TiIrGe (F-43m, cubic) by vdW-DF3-opt2 -> unit-cell volume 207.8 Å³, number of atoms in the cell 12
Li8Ag31AuF40 (P1, triclinic) by DFT-r2SCAN -> volume of the conventional unit cell (80 atoms) 1026 Å³
hcp Zn (P63/mmc, hexagonal) by PET-OMat-S (machine-learned potential) (remark: doubtful: it relaxed to a cell whose proportions differ from the given one's by over 8%) -> conventional cell volume 30.13 Å³, number of atoms in the cell 2
HgPbSeTe (R3m) by DFT-r2SCAN -> unit-cell volume (hexagonal axes, Z = 3) 447.8 Å³